First-principles data

| Compound | Symmetry | Theory | Result |
|---|---|---|---|
| BCa3O3Sb | P63/mmc | r²SCAN+rVV10 | unit-cell volume (16 atoms) 288.3 Å³; volume per atom 18.02 Å³ |
| Pd2Ta | Cmcm | r²SCAN | conventional cell volume 188.0 Å³; number of atoms in the cell 12 |